Computed values

r2SCAN+rVV10 run on Cl4F2PtRb2 (I4/mmm) finished: V_zz at the Rb nucleus = -1.63 ×10²¹ V/m², η_Q(Rb) = 0.00, magnitude of e²qQ/h at the Rb site = 5.26 MHz, Rb NQR frequency ν_NQR (highest line) = 2.63 MHz, V_zz at the Cl nucleus = 25.8 ×10²¹ V/m², η_Q(Cl) = 0.07